Calculated properties

With PET-OMAD-S (machine-learned potential), we obtain for Cu3Sn (P63/mmc) (-1% isotropic strain within the (0001) plane) a lowest zone-center optical phonon frequency (negative if imaginary) of 53.11 cm^-1.

Calculations on a Ge atom occupying a Si lattice site neighboring a Mg atom occupying a Si lattice site in beta-silicon nitride with HSE06 yield an E(−1/0) - E_VBM of 0.66 eV and an E_CBM - E(−1/0) of 5.12 eV.

With PET-MAD-S 1.6 (machine-learned potential), we obtain for Te substituting for S (next to 2 Cd and 2 Zn) in Cd3Zn3S2Se4 (Pm) (1 in 4) a substitution energy of 1.02 eV.

With r²SCAN, we obtain for Cu7AlSe8 (C2) a Drude plasma frequency of 2.89 eV, a square root of the mean-square Fermi velocity of 3.06 ×10⁵ m/s, a product of resistivity and mean free path of 20.6 ×10⁻¹⁶ Ω m², an ωp,min of 2.57 eV, a maximum plasma energy ħω_p of 3.24 eV and a figure of merit ρλ along the optimal transport axis of 18.5 ×10⁻¹⁶ Ω m².

With r2SCAN+U, we obtain for SrCeInCl6 (P-31c) an E_above_hull of 61 meV atom⁻¹ and a crystal density of 2.94 g/cm3.

Calculations on Na2Hg2IrO6 (C2/m) with HSE06 yield a computed minimum direct band gap of 2.08 eV.

With r2SCAN+rVV10, we obtain for Ba2InSbTe5 (Cmc21) an electron effective mass along [100] of 0.14 mₑ, an electron effective mass along the c axis of 0.25 mₑ and an electron effective mass along the b axis of 0.49 mₑ.

With HSE06, we obtain for Ag3NiAl4 (P4/mmm) a lowest zone-center optical phonon frequency (negative if imaginary) of 36.42 cm^-1.

Calculations on SrCaI2Br2 (C2/m) with r2SCAN+rVV10 yield a density of states effective mass of holes of 1.2 mₑ, an effective valence band density of states (300 K) of 3.4e+19 per cm³ and a VB1–VB2 splitting of 0.24 eV.

Calculations on Ra2SrSe3 (P-3m1) with r2SCAN + SOC yield a valence-band ΔSO of 0.47 eV, a SOC-induced valence-band spin splitting of 0.00 meV, a valence-band linear Rashba/Dresselhaus spin-splitting coefficient of 0.00 eV Å, a spin splitting ΔCB of 0.00 meV and a linear spin-splitting coefficient of the conduction band of 0.00 eV Å.

With PBEsol, we obtain for Ti2GaAl3 (Cmmm) (remark: without LO-TO splitting) a highest-frequency Γ mode without LO–TO splitting of 344 cm^-1.

Calculations on SrRhSi3 (I4mm) with r²SCAN yield a Sr 4d projected DOS at the Fermi level (states/eV per Sr atom) of 0.24, a Rh 4d projected DOS at the Fermi level (states/eV per Rh atom) of 0.35 and a Si 3p projected DOS at the Fermi level (states/eV per Si atom) of 0.27.